Simulation summary

| formula | symmetry | method | remark | result |
|---|---|---|---|---|
| ZrAl2N | Cmmm | MS-B86bl | - | volume of the unit cell (8 atoms) 112.8 Å³ |
| Ba2O8P2Pd | C2/m, monoclinic | r²SCAN | - | volume of the unit cell (26 atoms) 425.1 Å³; volume per atom 16.35 Å³ |
| AsP | R3m, rhombohedral | PBEsol | doubtful: it relaxed to a cell whose proportions differ from the given one's by over 8% | volume of the unit cell (hexagonal axes) 109.8 Å³; number of atoms in the cell 6 |
| Sr2MgFeO6 | Fm-3m | r2SCAN+U | - | volume of the unit cell 463.2 Å³; number of formula units Z 4 |
| CdPd5 | C2/m, monoclinic | PBEsol | - | volume of the unit cell 181.7 Å³; number of atoms in the cell 12 |
| Al2O5Sr2 | Ima2, orthorhombic | PBEsol | - | volume of the unit cell (Z = 4) 445.1 Å³ |
| AgIr2O6Sc | Cmmm, orthorhombic | r²SCAN | - | volume of the unit cell 217.0 Å³; number of atoms in the cell 20; volume per atom 10.85 Å³ |
| Sr2ZnBiAs | Cmc21 | r2SCAN+rVV10 | - | volume of the unit cell (20 atoms) 610.6 Å³; volume per atom 30.53 Å³ |
| HgNaSbSe4 | I-4, tetragonal | HSE12s | - | volume of the unit cell (Z = 2) 472.0 Å³ |
| F6LaLu | Pmc2_1, orthorhombic | r²SCAN | - | volume of the unit cell 211.2 Å³; number of formula units Z 2 |
| BaSrTiPbO6 | Pmm2 | r²SCAN | - | volume of the unit cell 140.9 Å³; number of formula units Z 1 |
| GdCr2Ge2 | I4/mmm | rMS-RPBEl | - | volume of the unit cell (Z = 2) 180.7 Å³; volume per atom 18.07 Å³ |
| B2CaO6Te | P1, triclinic | r²SCAN | - | volume of the unit cell (Z = 1) 122.9 Å³; volume per atom 12.29 Å³ |
| ordered W0.5Mo0.5Te2 | P-6m2, hexagonal | HSE06+D3 | - | volume of the unit cell (6 atoms) 137.9 Å³ |
| CrV | Fd-3m, cubic | SevenNet-0 (machine-learned potential) | - | volume of the unit cell 196.8 Å³; number of formula units Z 8 |
| 3R-niobium disulfide | - | rVV10 | - | volume of the unit cell (hexagonal axes) 180.1 Å³; number of formula units Z 3 |
| CsNb3O10Ra2 | P4/mmm, tetragonal | r²SCAN | - | volume of the unit cell (Z = 1) 257.4 Å³; volume per atom 16.09 Å³ |
| Rh3Sn2 | P-3m1 | r²SCAN | - | volume of the unit cell 89.00 Å³; number of atoms in the cell 5 |
| Cr2F2Na2O3 | C2/m, monoclinic | PBE+U | - | volume of the unit cell (Z = 4) 471.2 Å³; volume per atom 13.09 Å³ |
| AgCaGaMg | F-43m, cubic | PET-OMAD-S (machine-learned potential) | - | volume of the unit cell (16 atoms) 330.5 Å³; volume per atom 20.66 Å³ |
| beta-quartz germanium dioxide | - | PBE | - | volume of the unit cell (Z = 3) 151.5 Å³ |
| Cd2RuSc | Fm-3m, cubic | PBEsol | - | volume of the unit cell (16 atoms) 282.9 Å³ |
| La3Pd4Al4 | Immm | r²SCAN | - | volume of the unit cell 455.0 Å³; number of atoms in the cell 22 |
| GaLuO3 | C2/m, monoclinic | PBEsol | - | volume of the unit cell 259.9 Å³; number of atoms in the cell 20; volume per atom 13.00 Å³ |
| O6V2W | P4_2/mnm, tetragonal | r2SCAN+U | - | volume of the unit cell (Z = 2) 191.9 Å³; volume per atom 10.66 Å³ |
| Na2LiOs2O6 | R-3 | AM05 | - | volume of the unit cell (hexagonal axes, 33 atoms) 361.0 Å³; volume per atom 10.94 Å³ |
| IrPt2V3 | C2/m, monoclinic | HSE06 | - | volume of the unit cell 164.2 Å³; number of formula units Z 2 |
| MoTa5 | Cmmm, orthorhombic | PBEsol | - | volume of the unit cell (12 atoms) 206.6 Å³ |
| NaNdO8S2 | P-1, triclinic | r²SCAN | - | volume of the unit cell 306.7 Å³; number of formula units Z 2 |
| zinc iodide (ZnI2) | P4_2/nmc, tetragonal | SevenNet-0+D3(BJ) (machine-learned potential) | - | volume of the unit cell (6 atoms) 213.3 Å³ |
| AlFeMnSb | P2_1, monoclinic | PBE | - | volume of the unit cell 118.2 Å³; number of atoms in the cell 8 |
| Pb2HgTe2Cl2 | C2/m | r²SCAN | - | volume of the unit cell (Z = 2) 459.9 Å³ |